Be1 Cl6 Ge1 Na2 in R3 by DFT-r2SCAN -> Frohlich binding (hole) 320 meV, Frohlich binding (electron) 158 meV